Calculations on Mn on Zn's site in ZnSiAsP (space group Cc) (in the growth that favours it most) with r2SCAN with HSE06 band edges (remark: further charges may be stable) yield a defect formation energy at the valence band maximum (q = -1) of 2.15 eV and a defect formation energy at the valence band maximum (q = -2) of 4.65 eV.
With r2SCAN, we obtain for Ba3SrMg2Si4O14 (space group Cm) (remark: signs depend on the cell's orientation) a piezoelectric charge coefficient d11 of 0.1 pC/N, a piezoelectric charge coefficient d12 of 0.0 pC/N, a piezoelectric charge coefficient d13 of 0.6 pC/N, a piezoelectric charge coefficient d15 of -0.8 pC/N, a piezoelectric charge coefficient d24 of 2.4 pC/N and a piezoelectric charge coefficient d26 of 1.3 pC/N.
Calculations on CrFe6Ge (space group P4/mmm) with r2SCAN yield a magnetic moment at the Cr site of -2.50 μB and a magnetic moment at the Ge site of -0.07 μB.
Calculations on In3GaAlAs5 (space group R3m) with r2SCAN yield a length of lattice vector a of 4.196 angstrom, a lattice parameter c of 51.48 angstrom, a calculated density of 5.177 g/cm³ and a mean nearest-neighbour (NN) spacing of 2.528 angstrom.